Simulation summary

Task: estimate the HSE06 hybrid DFT result for lithium beryllium phosphate (Pc).
Answer: conventional cell volume (Z = 2) 138.2 Å³

Q: What does r2SCAN+rVV10 give for Ti3O4F4 (C2)?
A: The conventional cell volume (22 atoms) is 249.7 Å³ and the volume per atom is 11.35 Å³.

Q: What does DFT (PBEsol) give for LaSb2 (P4/nmm)?
A: The conventional cell volume (Z = 2) is 175.4 Å³.

Task: estimate the r2SCAN meta-GGA result for RbRaBr3 (Pnma).
Answer: conventional cell volume (Z = 4) 802.6 Å³ and volume per atom 40.13 Å³